DFT results

cubic CaSn3Se4 (No. 221) was studied in DFT (r2SCAN), where its conventional cell volume equals 216.8 Å³ and its number of formula units Z equals 1.